Computed values

[PBEsol] B19 TiPt, +2% biaxial strain in (001), no Poisson relaxation: density of states N(E) averaged over approximately E_F ± 0.2 eV = 1.050 states/eV per atom, average Fermi velocity = 3.237 10⁵ m/s, ΔE vs. the undeformed cell = 18.26 meV per atom, mean in-plane stress σ_∥ (positive = tensile) = 9.055 GPa
[r2SCAN] Na₂BeSnF₆ (No. 1): nearest-neighbour Be–F distance = 1.53 angstrom, nearest-neighbour Sn–F distance = 2.06 angstrom, nearest-neighbour Na–F distance = 2.25 angstrom
[r2SCAN] Ta₂Au (No. 139): imaginary dielectric function ε_2 (interband only) at 0.5 eV = 32, imaginary dielectric function ε_2 (interband only) at 0.75 eV = 25, imaginary dielectric function ε_2 (interband only) at 1 eV = 29, imaginary dielectric function ε_2 (interband only) at 1.25 eV = 27, imaginary dielectric function ε_2 (interband only) at 1.5 eV = 31, imaginary dielectric function ε_2 (interband only) at 2 eV = 22
[r²SCAN+rVV10] CsBaYCl₆ (No. 163): E_hull = 88 meV per atom, cohesive energy E_c = 4.38 eV atom⁻¹, volumetric mass density = 2.82 g/cc
[r2SCAN] Zr₃Rh₄Cu (No. 47): main component V_zz of the EFG tensor at Cu = -2.83 ×10²¹ V/m², asymmetry parameter of the electric field gradient at Cu = 0.05, absolute value of the nuclear quadrupole coupling constant of copper = 15.0 MHz, highest-frequency Cu NQR line = 7.53 MHz
[a dielectric-dependent hybrid with spin–orbit coupling] LaScO3/SrHf0.75Ge0.25O3 on SrHf0.75Ge0.25O3(001): band offset VBM(LaScO₃) − VBM(SrHf₀.₇₅Ge₀.₂₅O₃) = 0.452 eV, computed energy gap of LaScO₃ = 6.185 eV, computed energy gap of SrHf₀.₇₅Ge₀.₂₅O₃ = 6.520 eV
[r2SCAN] La₃Ni₃Ge₂ (No. 63): reflectivity for light of wavelength 450 nm = 47 %, reflectivity for light of wavelength 550 nm = 50 %, reflectivity for light of wavelength 633 nm = 52 %, reflectivity for light of wavelength 650 nm = 53 %
[r2SCAN] Rh₃Si₄ (No. 62), Rh/Si site exchange, charge: 0: close anti-site pair energy = 1.37 eV
[r²SCAN shifted to the HSE06 gap] aluminum fluoride (No. 63): direct-transition absorption onset at α = 1 × 10⁴ cm⁻¹ = 10.91 eV, computed E_onset − E_g = 0.65 eV, direct-transition absorption onset at α = 10 × 10⁴ cm⁻¹ = 11.28 eV, direct absorption coefficient at 589 nm = 0.00 per μm, photovoltaic efficiency limit of a 0.5 μm film from direct optical transitions = 0.0 %
[r2SCAN] Pd₂BiSb (No. 187): Pd 4d PDOS per atom integrated over occupied states = 9.3, band center ε_4d − E_F of occupied Pd states = -3.35 eV, Bi 6s PDOS per atom integrated over occupied states = 1.8, band center ε_6s − E_F of occupied Bi states = -11.20 eV, Bi 6p PDOS per atom integrated over occupied states = 3.1, band center ε_6p − E_F of occupied Bi states = -3.38 eV
[r2SCAN] VRuRhGe (No. 119): average interband ε₂ between 800 and 2500 nm = 29
[r²SCAN+rVV10] Ba₂AgAuBi₂ (No. 187): mean net atomic charge of Ba from Bader analysis = 1.33 e, mean net atomic charge of Ag from Bader analysis = -0.37 e, mean net atomic charge of Au from Bader analysis = -0.81 e, mean net atomic charge of Bi from Bader analysis = -0.74 e
[r2SCAN] lanthanum rhodate (No. 63): main component V_zz of the EFG tensor at La = -2.93 ×10²¹ V/m², asymmetry parameter of the electric field gradient at La = 0.94, absolute value of the nuclear quadrupole coupling constant of lanthanum = 14.6 MHz, highest-frequency La NQR line = 2.83 MHz, main component V_zz of the EFG tensor at Rh = -10.2 ×10²¹ V/m², asymmetry parameter of the electric field gradient at Rh = 0.60
[r²SCAN+rVV10] tetragonal BaZrN₂(001) covered by AlB2-type yttrium disilicide (101̄1), fit 2 (remark: this method failed a lab check: work of separation): interface separation energy = 0.538 J m-2
[r2SCAN] Pd₅InAl₄ (No. 123): imaginary dielectric function ε_2 (interband only) at 0.5 eV = 13, imaginary dielectric function ε_2 (interband only) at 0.75 eV = 20, imaginary dielectric function ε_2 (interband only) at 1 eV = 5.6, imaginary dielectric function ε_2 (interband only) at 1.25 eV = 2.8, imaginary dielectric function ε_2 (interband only) at 1.5 eV = 1.9, imaginary dielectric function ε_2 (interband only) at 2 eV = 1.7
[r2SCAN] RbAg2Au3 (P6/mmm): V/N = 22 Å³/atom
[r2SCAN] Rb₂NpF₈ (No. 139): B/G = 3.40, longitudinal speed of sound = 2.52 km/s, shear wave velocity = 1.16 km/s, mean sound velocity v_m = 1.30 km/s, Θ_D = 138 K, minimum lattice thermal conductivity κ_min = 0.34 W m-1 K-1
[HSE06] AlIrCl₆ (No. 146): computed energy band gap = 3.9 eV
[PBE+D3] NaAsSe₂ (No. 61): enthalpy of formation = -0.5 eV atom⁻¹
[r2SCAN] copper tungstate (No. 2): effective electron mass at 16° to the [11̄0] direction = 11 m₀, conduction-band effective mass along c = 30 m₀
[r²SCAN+U] Ti11O14 (P-1): E_hull = 43 meV per atom, volumetric mass density = 4.74 g/cc
[r2SCAN] Ba₃AgAu (No. 62): enthalpy of formation = -0.4 eV atom⁻¹
[r2SCAN] Ta₃Mn₂ (No. 123): average interband ε₂ between 800 and 2500 nm = 27
[r2SCAN] monoclinic yttrium oxide: modulus of elasticity in shear = 69 GPa, Young's modulus E = 181 GPa; vs lab value: Y2O3 (Ia-3): shear modulus = 65.9 GPa (ceramic, dynamic elastic sphere resonance), Young's modulus = 180 GPa (ceramic, 298 K)
[r²SCAN+D3(BJ)] Nb₃S₄ (No. 164), 2D form, 1L: energy of cleavage = 0.5 J m-2
[HSE06] GaAlS2Se (Cm), +1% biaxial strain in the (100) plane: lowest zone-center optical phonon frequency (negative if imaginary) = 89.77 cm^-1
[r2SCAN] FrClF4 (C2/c): average electron effective mass = 8.30 m₀
[r2SCAN] In5GaP5As (Pmm2): computed energy band gap = 0.9 eV
[r2SCAN] SrMnNiAs₂ (No. 119): volume scaling exponent of the magnetic moment = 0.93, B = 58.8 GPa
[HSE06] Ga₄NP₂As (No. 156) (remark: doubtful: it includes the strain energy of another functional's geometry): enthalpy of formation = -0.3 eV atom⁻¹
[r2SCAN] Ca₄MgIn (No. 12): In 5s PDOS per atom integrated over occupied states = 1.7, band center ε_5s − E_F of occupied In states = -5.21 eV, In 5p PDOS per atom integrated over occupied states = 3.5, band center ε_5p − E_F of occupied In states = -1.36 eV
[r2SCAN] KZr₂F₈ (No. 12): net magnetization = 0.1 Bohr magnetons per atom